Cu2CdSnSe2S2 [C2, #5], V_Sn defect, under the most favorable growth conditions for the defect by r2SCAN with HSE06 band edges (remark: further charges may be stable) => formation energy with Fermi level at valence band top (charge +2) 2.31 eV, formation energy with Fermi level at valence band top (charge +1) 2.60 eV, formation energy with Fermi level at valence band top (charge 0) 3.26 eV, formation energy with Fermi level at valence band top (charge -1) 4.04 eV, formation energy with Fermi level at valence band top (charge -2) 4.66 eV, formation energy with Fermi level at valence band top (charge -3) 6.30 eV
Cd2GeSiAs4 [I-4, #82], V_Si defect, under the most favorable growth conditions for the defect by r2SCAN+rVV10 with HSE06 band edges (remark: further charges may be stable) => formation energy with Fermi level at valence band top (charge +2) 1.71 eV, formation energy with Fermi level at valence band top (charge +1) 1.76 eV, formation energy with Fermi level at valence band top (charge 0) 1.58 eV, formation energy with Fermi level at valence band top (charge -1) 2.56 eV, formation energy with Fermi level at valence band top (charge -2) 3.35 eV, formation energy with Fermi level at valence band top (charge -3) 4.49 eV
Zn2GaPN4 [I-4, #82], N_Zn defect, 2a site (0, 0, 0), in equilibrium with the host's decomposition products by r2SCAN with HSE06 band edges (remark: further charges may be stable) => formation energy with Fermi level at valence band top (charge +3) 6.27 eV, formation energy with Fermi level at valence band top (charge +2) 6.42 eV, formation energy with Fermi level at valence band top (charge +1) 6.25 eV, formation energy with Fermi level at valence band top (charge 0) 7.79 eV, formation energy with Fermi level at valence band top (charge -1) 10.46 eV, formation energy with Fermi level at valence band top (charge -2) 13.41 eV
Ca9CdO10 [C2/m, #12], Cd_i defect, under the most favorable growth conditions for the defect by r2SCAN with HSE06 band edges (remark: further charges may be stable) => formation energy with Fermi level at valence band top (charge +1) 5.55 eV, formation energy with Fermi level at valence band top (charge 0) 9.86 eV
TiSn3O8 [Immm, #71], H_i defect, under the most favorable growth conditions for the defect by r2SCAN with HSE06 band edges (remark: further charges may be stable) => formation energy with Fermi level at valence band top (charge +1) -1.99 eV, formation energy with Fermi level at valence band top (charge 0) 1.11 eV
Tl2GeSe3 [P-1], interstitial Ge, in the growth that favours it most by r2SCAN+rVV10 with HSE06 band edges (remark: further charges may be stable) => formation energy with Fermi level at valence band top (charge +4) 0.44 eV, formation energy with Fermi level at valence band top (charge +3) 0.19 eV, formation energy with Fermi level at valence band top (charge +2) -0.14 eV, formation energy with Fermi level at valence band top (charge +1) 1.18 eV
Tb7RhI12 [R-3, #148], Se_I defect, 18f site at (0.05, 0.18, 0.84), most favorable growth conditions for the defect by r2SCAN+rVV10 with HSE06 band edges => formation energy with Fermi level at valence band top (charge -1) 1.05 eV
AuGeAs [C2, #5], Te_As defect, under the most favorable growth conditions for the defect by r2SCAN with HSE06 band edges => formation energy with Fermi level at valence band top (charge +1) 0.23 eV, formation energy with Fermi level at valence band top (charge 0) 0.68 eV
AuAsS [Pca2_1, #29], Cl_S defect, under the most favorable growth conditions for the defect by r2SCAN+rVV10 with HSE06 band edges => formation energy with Fermi level at valence band top (charge +1) 0.97 eV, formation energy with Fermi level at valence band top (charge 0) 1.49 eV, formation energy with Fermi level at valence band top (charge -1) 2.10 eV, formation energy with Fermi level at valence band top (charge -2) 3.35 eV, formation energy with Fermi level at valence band top (charge -3) 4.43 eV
trigonal Te [P3121], Sb on Te's site, in the growth that favours it most by r2SCAN+rVV10 with HSE06 band edges => formation energy with Fermi level at valence band top (charge 0) 0.63 eV, formation energy with Fermi level at valence band top (charge -1) 0.63 eV
ordered MgSe0.2S0.8 [I4/mmm, #139], V_Mg defect, Wyckoff 2a (0, 0, 0), at the chemical potential limit that most favors the defect by r2SCAN with HSE06 band edges => formation energy with Fermi level at valence band top (charge +2) 0.75 eV, formation energy with Fermi level at valence band top (charge -1) 2.81 eV, formation energy with Fermi level at valence band top (charge -2) 3.92 eV
1T-HfS2 [P-3m1, #164], N_S defect, under the most favorable growth conditions for the defect by r2SCAN+rVV10 with HSE06 band edges => formation energy with Fermi level at valence band top (charge +1) 2.32 eV
Ag10Si3S11 [P-1], S vacancy, site 2i at 0.28 0.16 0.61, in the growth that favours it most by r2SCAN with HSE06 band edges (remark: further charges may be stable) => formation energy with Fermi level at valence band top (charge +2) 0.64 eV, formation energy with Fermi level at valence band top (charge +1) 1.54 eV, formation energy with Fermi level at valence band top (charge 0) 1.68 eV
alpha-As2Se3, Se_As defect, 4e site at (0.37, 0.2, 0.76), most favorable growth conditions for the defect by r2SCAN+rVV10 with HSE06 band edges => formation energy with Fermi level at valence band top (charge +1) 0.04 eV, formation energy with Fermi level at valence band top (charge 0) 0.85 eV, formation energy with Fermi level at valence band top (charge -1) 1.80 eV
Zn4V2O9 [P2_1, #4], Li_Zn defect, Wyckoff 2a (0.26, 0.38, 0.74), at the chemical potential limit that most favors the defect by r2SCAN with HSE06 band edges => formation energy with Fermi level at valence band top (charge +1) 1.61 eV, formation energy with Fermi level at valence band top (charge 0) 1.92 eV, formation energy with Fermi level at valence band top (charge -1) 2.77 eV
SbO2F [Cc], Sb vacancy, in equilibrium with the phases into which the crystal would decompose by r2SCAN with HSE06 band edges (remark: further charges may be stable) => formation energy with Fermi level at valence band top (charge 0) 5.66 eV, formation energy with Fermi level at valence band top (charge -1) 8.20 eV, formation energy with Fermi level at valence band top (charge -2) 11.46 eV, formation energy with Fermi level at valence band top (charge -3) 14.44 eV
antiperovskite Ca3BiN, C_N defect, under the most favorable growth conditions for the defect by r2SCAN with HSE06 band edges => formation energy with Fermi level at valence band top (charge 0) 1.14 eV, formation energy with Fermi level at valence band top (charge -1) 1.70 eV
2H-MoS2 [P63/mmc], S on Mo's site, in the growth that favours it most by r2SCAN+rVV10 with HSE06 band edges (remark: The perfect crystal gains by a distortion that a defect or a carrier set off in another calculation, so it is probably unstable at 0 K, and these numbers are for the undistorted form) => formation energy with Fermi level at valence band top (charge +1) 3.74 eV, formation energy with Fermi level at valence band top (charge 0) 3.44 eV, formation energy with Fermi level at valence band top (charge -1) 4.24 eV, formation energy with Fermi level at valence band top (charge -2) 5.68 eV
BaMgAsF [P4/nmm], Li on Mg's site, in the growth that favours it most by r2SCAN with HSE06 band edges => formation energy with Fermi level at valence band top (charge 0) 1.03 eV, formation energy with Fermi level at valence band top (charge -1) 1.12 eV
AgCuCdGeSe4 [I-4], F on Se's site, in the growth that favours it most by r2SCAN+rVV10 with HSE06 band edges => formation energy with Fermi level at valence band top (charge +1) 0.85 eV, formation energy with Fermi level at valence band top (charge -1) 2.18 eV
Sb2TeSe2 [R3m, #160], F_Se defect, Wyckoff 3a (0, 0, 0.83), at the chemical potential limit that most favors the defect by r2SCAN+rVV10 with HSE06 band edges => formation energy with Fermi level at valence band top (charge +1) 0.68 eV
HfI4 [C2/c], Hf vacancy, in the growth that favours it most by r2SCAN+rVV10 with HSE06 band edges => formation energy with Fermi level at valence band top (charge -4) 14.35 eV
Sr4RhTaO8 [Cmmm, #65], V_Ta defect, under the most favorable growth conditions for the defect by r2SCAN with HSE06 band edges (remark: further charges may be stable) => formation energy with Fermi level at valence band top (charge 0) 3.64 eV, formation energy with Fermi level at valence band top (charge -2) 3.95 eV, formation energy with Fermi level at valence band top (charge -4) 7.18 eV, formation energy with Fermi level at valence band top (charge -5) 9.29 eV
Rb2SbB3O8 [P2_1/c, #14], Be_B defect, 4e site at (0.1, 0.17, 0.71), most favorable growth conditions for the defect by r2SCAN with HSE06 band edges => formation energy with Fermi level at valence band top (charge +1) 1.51 eV, formation energy with Fermi level at valence band top (charge 0) 1.84 eV, formation energy with Fermi level at valence band top (charge -1) 3.49 eV
Ba13Sn8Si6As22 [I-42m, #121], C_As defect, 8g site at (0.19, 0, 0.5), under growth conditions most favorable to the defect by r2SCAN+rVV10 with HSE06 band edges (remark: further charges may be stable) => formation energy with Fermi level at valence band top (charge 0) 3.14 eV, formation energy with Fermi level at valence band top (charge -1) 3.20 eV
alpha-GeTe, C_i defect, under the most favorable growth conditions for the defect by r2SCAN+rVV10 with HSE06 band edges => formation energy with Fermi level at valence band top (charge 0) 3.71 eV, formation energy with Fermi level at valence band top (charge -1) 3.71 eV, formation energy with Fermi level at valence band top (charge -2) 3.72 eV
SrZnPF [P4/nmm, #129], V_F defect, under the most favorable growth conditions for the defect by r2SCAN with HSE06 band edges => formation energy with Fermi level at valence band top (charge +1) -0.43 eV, formation energy with Fermi level at valence band top (charge 0) 1.26 eV
K2CdO2 [Pbcn, #60], In_Cd defect, under the most favorable growth conditions for the defect by r2SCAN with HSE06 band edges (remark: further charges may be stable) => formation energy with Fermi level at valence band top (charge +1) -1.72 eV
MgAl2S4 [R-3m, #166], Al_Mg defect, under the most favorable growth conditions for the defect by r2SCAN+rVV10 with HSE06 band edges => formation energy with Fermi level at valence band top (charge +1) -2.17 eV
Ag3AsSe4 [Pmn21], As on Se's site, site 2a at 0 0.81 0.05, in the growth that favours it most by r2SCAN+rVV10 with HSE06 band edges (remark: further charges may be stable) => formation energy with Fermi level at valence band top (charge 0) 1.36 eV, formation energy with Fermi level at valence band top (charge -1) 1.73 eV
NaLaGa4S8 [Fddd], N on S's site, site 32h at 0.0 0.34 0.5, in the growth that favours it most by r2SCAN with HSE06 band edges => formation energy with Fermi level at valence band top (charge +1) 3.51 eV, formation energy with Fermi level at valence band top (charge 0) 2.54 eV, formation energy with Fermi level at valence band top (charge -1) 3.57 eV
YAlO3 [Pnma], Si on Al's site, in the growth that favours it most by r2SCAN with HSE06 band edges => formation energy with Fermi level at valence band top (charge +1) -3.03 eV, formation energy with Fermi level at valence band top (charge -1) 10.57 eV, formation energy with Fermi level at valence band top (charge -2) 17.12 eV, formation energy with Fermi level at valence band top (charge -3) 23.27 eV